r²SCAN+U and HSE06 gives MgFeP$_4$O$_{12}$ in C2/c, no. 15 a highest LO frequency of the IR-active modes of 1374 1/cm.
r²SCAN gives Zn2SnGeAs4 in I-4 a highest LO frequency of the IR-active modes of 268 1/cm.